Computed values

PBEsol+DMFT gives RuCo₃Pt₂Ni₂ (P4̄m2) (at 4 GPa) a Sommerfeld coefficient of 129.12 mJ/(mol K²).
PBEsol+DMFT gives VMoN (P4/nmm) (on the lattice of NbMoN) a Sommerfeld coefficient of 8.082 mJ/(mol K²).
PBEsol+DMFT predicts that MgTi₂O₄ (Fd3̄m) (+2% uniaxial strain along [001]) has a Sommerfeld coefficient of 20.881 mJ/(mol K²).
PBEsol+DMFT gives HfNb₃Co₈Cu₄ (Pm3̄m) a Sommerfeld coefficient of 14.11 mJ/(mol K²).
PBEsol+DMFT gives TiZr₅C₃ (R3) a Sommerfeld coefficient of 11.403 mJ/(mol K²).
PBEsol+DMFT gives YCo (Cmcm) (on the lattice of YAl) a Sommerfeld coefficient of 12.730 mJ/(mol K²).
PBEsol+DMFT gives SrRh₂B₂ (Fddd) a Sommerfeld coefficient of 2.290 mJ/(mol K²).
PBEsol+DMFT predicts that MoGaO₄ (Cmmm) has a Sommerfeld coefficient of 6.936 mJ/(mol K²).
PBEsol+DMFT predicts that a (10-10) film of CoSn (about 10 Å thick, with Si for the outermost Sn) has a Sommerfeld coefficient of 12.850 mJ/(mol K²).
PBEsol+DMFT predicts that LaMnRuP2 (I-4m2) has a Sommerfeld coefficient of 8.765 mJ/(mol K²).
PBEsol+DMFT predicts that a (001) film of NiCuTe (about 12 Å thick (on the ordered crystal's own axes), with Ag for the outermost Cu) has a Sommerfeld coefficient of 6.621 mJ/(mol K²).
PBEsol+DMFT predicts that Hf2ZrTi3N6 (C2/m) (at 6 GPa) has a Sommerfeld coefficient of 11.38 mJ/(mol K²).
PBEsol+DMFT predicts that Hf3Ru2Co (P4/mmm) has a Sommerfeld coefficient of 10.470 mJ/(mol K²).
PBEsol+DMFT gives Co3Sb (Pm-3m) a Sommerfeld coefficient of 31.404 mJ/(mol K²).
PBEsol+DMFT gives CoPd₃ (R3̄m) (at 10 GPa) a Sommerfeld coefficient of 87.16 mJ/(mol K²).
PBEsol+DMFT gives Sc₃FeO (Pm3̄m) (-1.5% biaxial strain in the (111) plane) a Sommerfeld coefficient of 65.25 mJ/(mol K²).
PBEsol+DMFT gives MgYCoCu₃ (R3m) a Sommerfeld coefficient of 13.254 mJ/(mol K²).
PBEsol+DMFT gives TaRu₄ (I4/m) a Sommerfeld coefficient of 13.200 mJ/(mol K²).
PBEsol+DMFT predicts that Ta5Cr4 (I4/mmm) (on the lattice of Ta5W4) has a Sommerfeld coefficient of 29.727 mJ/(mol K²).
PBEsol+DMFT gives Hf₂ZrVN₄ (Pmm2) (on the lattice of Hf2ZrTaN4) a Sommerfeld coefficient of 15.096 mJ/(mol K²).
PBEsol+DMFT predicts that the (010) surface of Sc3TaNb2C6 (C2/m) (4.8 Å film) has a Sommerfeld coefficient of 15.78 mJ/(mol K²).
PBEsol+DMFT gives TaRuCu₄ (F4̄3m) a Sommerfeld coefficient of 9.648 mJ/(mol K²).
PBEsol+DMFT gives Co₇Ir (I4/mmm) a Sommerfeld coefficient of 311.92 mJ/(mol K²).
PBEsol+DMFT predicts that Pt7Ni5 (Pmm2) (+2% biaxial strain in the (010) plane) has a Sommerfeld coefficient of 100.72 mJ/(mol K²).
PBEsol+DMFT gives ZrFe3B2 (P6/mmm) a Sommerfeld coefficient of 24.828 mJ/(mol K²).
PBEsol+DMFT gives TaTiW (Imma) a Sommerfeld coefficient of 8.865 mJ/(mol K²).
PBEsol+DMFT predicts that Ti₅C₃P₂ (R3̄m) has a Sommerfeld coefficient of 13.80 mJ/(mol K²).
PBEsol+DMFT predicts that FePbGe (Pbcm) has a Sommerfeld coefficient of 56.58 mJ/(mol K²).
PBEsol+DMFT gives YTiRu₂ (P4/mmm) a Sommerfeld coefficient of 4.384 mJ/(mol K²).
PBEsol+DMFT gives TaCo (Pm3̄m) (remark: not the ground state) a Sommerfeld coefficient of 13.528 mJ/(mol K²).
PBEsol+DMFT gives YNiZn₄ (R3m) (on the lattice of YPdZn4) a Sommerfeld coefficient of 9.396 mJ/(mol K²).
PBEsol+DMFT gives RuWO₅ (Amm2) (+1.5% biaxial strain in the (100) plane) a Sommerfeld coefficient of 5.873 mJ/(mol K²).